Calculated properties

CsRbPo4 [P4/mmm] | r2SCAN+rVV10 | volume of the unit cell (6 atoms) 272.6 Å³
Cs16Hg7SnI8Br24 [Cm] | HSE06 | cell volume (112 atoms) 5265 Å³
GeNbSbO5 [P21] | r2SCAN+rVV10 | volume of the unit cell (Z = 4) 441.0 Å³ | volume per atom 13.78 Å³
gallium tin niobium oxide GaSnNbO6 [I-4] | r²SCAN | unit cell volume 812.2 Å³ | number of atoms in the cell 72 | volume per atom 11.28 Å³
Hf-Zr-In compound HfZr9In2 [P4/mmm] | r2SCAN+rVV10 | unit cell volume 269.0 Å³ | number of formula units Z 1
copper zinc bromide Cu2ZnBr4 [P-42m] | PET-OMat-S+D3(BJ) (machine-learned potential) | unit-cell volume 170.6 Å³ | number of atoms in the cell 7
Fe-Pt-Pd-Ni compound Fe3Pt2PdNi6 [Pmm2] | GGA-PBEsol | conventional cell volume (Z = 1) 142.7 Å³
Al2TeSe4 [I4/m] | PET-OMat-S (machine-learned potential) | unit cell volume (Z = 2) 399.9 Å³
Fe3PtNi4 [Cmmm] | MACE-MPA-0 (machine-learned potential) | volume of the conventional unit cell 191.8 Å³ | number of atoms in the cell 16
SnZnSSe [P2/m] | MS-B86bl | cell volume 174.1 Å³ | number of atoms in the cell 8 | volume per atom 21.76 Å³
wurtzite AlAs [P6_3mc] | PBEsol+D3(BJ) | cell volume 89.40 Å³ | number of formula units Z 2
CdSn4Se5 [I4/m] | PET-MAD-S 1.6 (machine-learned potential) | volume of the conventional unit cell 532.2 Å³ | number of formula units Z 2
Li-Ti-Rh compound LiTi3Rh4 [R-3m] | r²SCAN | volume of the unit cell (hexagonal axes, Z = 3) 338.9 Å³
iron niobium telluride FeNb3Te6 [P6_322] | r2SCAN+rVV10 | cell volume (20 atoms) 491.0 Å³
chromium tungsten nitride Cr2WN3 [P6_3/mmc] | r²SCAN | volume of the unit cell (12 atoms) 112.8 Å³
VNO [I4_1md] | rev-vdW-DF2 | cell volume 131.7 Å³ | number of atoms in the cell 12
copper oxide CuO2 [Cmcm] | PBE+D3(BJ) | volume of the conventional unit cell 112.8 Å³ | number of atoms in the cell 12
scandium bismuth oxide ScBiO4 [Cmmm] | MACE-MPA-0 (machine-learned potential) | unit cell volume (12 atoms) 161.6 Å³
cadmium magnesium selenide CdMg4Se5 [I-4m2] | GGA-PBEsol | volume of the unit cell 531.1 Å³ | number of formula units Z 2 | volume per atom 26.56 Å³
Ga4P3As [P3m1] | GFN1-xTB (tight binding) | unit-cell volume (8 atoms) 182.9 Å³
Co-Sn compound CoSn2 [I4/mcm] | PET-OMat-S (machine-learned potential) | volume of the unit cell (Z = 4) 223.1 Å³ | volume per atom 18.59 Å³
copper germanide Cu5Ge [C2/m] | r2SCAN+SOC | conventional cell volume 144.3 Å³ | number of formula units Z 2
AlPO4 [I-4] | LDA | unit cell volume 173.1 Å³ | number of atoms in the cell 12
Ge7Si4C3 [R3m] | PET-OMat-S (machine-learned potential) | cell volume (hexagonal axes, Z = 3) 735.4 Å³
Zr-Au-Ga compound Zr2AuGa [I4/mmm] | PET-OMat-S (machine-learned potential) | unit cell volume 155.1 Å³ | number of atoms in the cell 8
Ca3SbBr3 [Pm-3m] | r2SCAN+rVV10 | volume of the unit cell (Z = 1) 223.2 Å³
strontium uranium cobalt oxide Sr2UCoO6 [Fm-3m] | PBEsol+U | unit cell volume 549.7 Å³ | number of atoms in the cell 40
ZrGeSi4O12 [C2] | GGA-PBEsol | unit cell volume 510.3 Å³ | number of formula units Z 2 | volume per atom 14.18 Å³
Ru-Rh compound Ru2Rh [R32] | HSE06 | conventional cell volume (hexagonal axes, Z = 6) 238.7 Å³
zirconium niobium nitride Zr4NbN4 [I4/m] | r²SCAN | volume of the unit cell (Z = 2) 234.2 Å³
iron boride FeB4 [Pnnm] | LDA | cell volume V 68.83 Å³ | number of formula units Z 2
PbGeMo2Te6 [R3] | rev-vdW-DF2 | unit cell volume (hexagonal axes, 30 atoms) 895.1 Å³ | volume per atom 29.84 Å³